Computed values

Ca3Fe2O5Br2 (I4/mmm, no. 139) / r2SCAN+U+rVV10 / valence-band separation E_v1 − E_v2 within the VBM spin channel 0.00 eV
FeAlO3 (Pnma, no. 62) / r2SCAN+U / valence-band separation E_v1 − E_v2 within the VBM spin channel 0.00 eV
silver trifluoride (Im-3, no. 204) / DFT-r2SCAN / valence-band separation E_v1 − E_v2 within the VBM spin channel 0.00 eV
RbTl2Br4 (P2/m) / r2SCAN+rVV10 / valence-band separation E_v1 − E_v2 within the VBM spin channel 0.66 eV
CoMn2O4 (I41/amd) / r2SCAN+U / valence-band separation E_v1 − E_v2 within the VBM spin channel 0.17 eV
BaMnTeO6 (P312, no. 149) / r2SCAN+U / valence-band separation E_v1 − E_v2 within the VBM spin channel 0.11 eV